DFT results

CsAuC2 (C2/m) by HSE06 hybrid DFT -> conventional cell volume 244.2 Å³, number of formula units Z 2
strontium tin telluride SrSnTe₃ (P6₃/mmc) by GGA-PBE -> unit cell volume (Z = 2) 345.7 Å³
cesium zinc thallium fluoride CsZnTlF₄ (I4mm) by r2SCAN meta-GGA -> unit-cell volume (14 atoms) 255.3 Å³
Sr₂IrO₂S₂ (Imm2) by vdW-DF-C09 -> conventional cell volume (14 atoms) 254.3 Å³